When thallium tetracyanoborate (TlBC4N4) (space group I41/a, No. 88) is calculated with DFT (r2SCAN), the principal component of the electric field gradient at the carbon site is -4.85 ×10²¹ V/m², the (V_xx − V_yy)/V_zz at the C site is 0.03, the principal component of the electric field gradient at the nitrogen site is -8.63 ×10²¹ V/m², the (V_xx − V_yy)/V_zz at the N site is 0.03, the N quadrupolar coupling magnitude is 4.27 MHz and the highest N NQR frequency is 3.23 MHz.
When Ru2Y7Te2 (space group Imm2, No. 44) is calculated with DFT (r2SCAN), the average partial charge on yttrium by Bader partitioning is 1.33 e, the average partial charge on ruthenium by Bader partitioning is -3.04 e and the average partial charge on tellurium by Bader partitioning is -1.63 e.
We ran DFT (LDA) on AgMgSr (space group P4/nmm, No. 129) (using the SrMgZn cell parameters) and found that its calculated bandgap is 0.00 eV.
We ran DFT (r2SCAN) on Al2Cr3VC2 (space group P3m1, No. 156) and found that its NN Cr–C separation is 1.98 angstrom, its NN V–C separation is 2.00 angstrom and its NN Cr–Al separation is 2.67 angstrom.
When In6La5Sr(001) surface (space group Immm, No. 71) is calculated with DFT (r2SCAN), the surface energy is 0.76 J m-2.
We ran DFT (r2SCAN) on Au2V5Ti (space group P-4m2, No. 115) and found that its principal component of the electric field gradient at the titanium site is 1.05 ×10²¹ V/m², its (V_xx − V_yy)/V_zz at the Ti site is 0.01, its Ti quadrupolar coupling magnitude is 6.26 MHz and its highest Ti NQR frequency is 1.34 MHz.
We ran r²SCAN+rVV10 on Th(C2O4)2·2H2O (space group C2/c, No. 15) and found that its m* of holes at 11° from the c-axis is 4.1 mₑ, its m_h* (11° from a*) is 8.1 mₑ and its hole effective mass along b is 12 mₑ.
We ran r²SCAN+rVV10 on In2CuNaTe4 (space group I-4, No. 82) and found that its principal component of the electric field gradient at the sodium site is -0.062 ×10²¹ V/m², its (V_xx − V_yy)/V_zz at the Na site is 0.00, its Na quadrupolar coupling magnitude is 0.155 MHz, its highest Na NQR frequency is 0.078 MHz, its principal component of the electric field gradient at the copper site is 1.24 ×10²¹ V/m² and its (V_xx − V_yy)/V_zz at the Cu site is 0.00.
We ran DFT (r2SCAN) on triiron silicide (Fe3Si) (space group Pm-3n, No. 223) and found that its ħω_p is 4.87 eV, its RMS Fermi velocity is 5.21 ×10⁵ m/s, its ρ_0 × λ is 12.2 ×10⁻¹⁶ Ω m² and its charge-current spin polarization P_j is 64 %.
We ran HSE06+SOC on hole carriers in Be3K4O5 (space group C2/c, No. 15) (remark: The holes are so heavy that they may hop rather than move in bands, which the calculation assumes) and found that its thermopower at 900 K for a doping level of 1e+18 cm⁻³ is 888 μV/K, its thermopower at 900 K for a doping level of 1e+19 cm⁻³ is 690 μV/K, its thermopower at 900 K for a doping level of 1e+20 cm⁻³ is 492 μV/K and its thermopower at 900 K for a doping level of 1e+21 cm⁻³ is 296 μV/K.
We ran r²SCAN+rVV10 on the (100) surface of Sr2AlGeP (space group P21/m) (ending in SrP over Sr, from the bulk band edges) and found that its surface EA is 2.67 eV.
When ZrN (100) grown on Cs2TeCl6 (100) is calculated with r²SCAN+rVV10, the closest atomic contact across the interface is 2.52 angstrom and the potential step due to the interface dipole is -1.61 eV.
When a configurationally random alloy of Mg0.25Co0.75CrO4 (space group Cmcm, No. 63) is calculated with r²SCAN+U, the mean atomic volume is 11.9 Å³ per atom.
When PtMgLa2O6(010) surface (space group P21/c, No. 14) (terminated by 2 O, with La beneath) is calculated with DFT (r2SCAN), the surface energy is 1.61 J m-2.
When CoBa3Sb2O9 (space group P-3m1, No. 164) is calculated with hybrid DFT (HSE06), the calculated bandgap is 1.46 eV.
We ran r²SCAN+rVV10 on Zr2Hf2KN5 (space group R-3m, No. 166) and found that its average surface energy γ_avg of the Wulff particle is 1.22 J m-2, its fractional area of the dominant set of symmetry-equivalent faces on the Wulff polyhedron is 55 %, its equilibrium crystal shape (ECS) flatness is 2.2, its elongation of the equilibrium crystal habit is 1, its sphericity of the Wulff shape is 0.76 and its formation energy of a 5 nm nanoparticle is -1.649 eV atom⁻¹.
We ran DFT (r2SCAN) on NiPt on amorphous HfSiO4 (remark: a learned potential made the glass; this method failed a lab check: effective work function on HfO₂) and found that its effective work function of the metal on the dielectric is 5.18 eV.
We ran DFT (r2SCAN) on MnScSi (space group P-62m, No. 189) and found that its magnetic moment per atom is 0.00 μ_B/atom.
We ran DFT (r2SCAN) on V2Gd2O2Se3 (space group C2/m, No. 12) and found that its formation enthalpy is -2.27 eV atom⁻¹.
When La4SiBiN (space group Cmcm, No. 63) is calculated with r²SCAN+rVV10, the average partial charge on lanthanum by Bader partitioning is 1.39 e, the average partial charge on silicon by Bader partitioning is -2.05 e, the average partial charge on bismuth by Bader partitioning is -1.76 e and the average partial charge on nitrogen by Bader partitioning is -1.77 e.
We ran DFT (r2SCAN) on α-sodium thioantimonate and found that its average energy of the polar longitudinal-optic modes is 23 meV.
We ran DFT (r2SCAN) on Fe2Ru3Al (space group P4/mmm) and found that its magnetic moment per atom is 0.00 μ_B/atom.
When HfMg2O4 (space group C2/m, No. 12) (ε_biax = -2.25% in the (100) plane, all other strains zero) is calculated with HSE06+BSE, the binding energy E_bind of the lowest momentum-direct exciton is 0.601 eV, the E_opt (first bright exciton) is 5.113 eV and the RI at 589 nm (incl. excitons) is 1.891.
When PaLa6O12 (space group R-3, No. 148) is calculated with DFT (r2SCAN), the N(E_F) is 0.53 per eV per atom.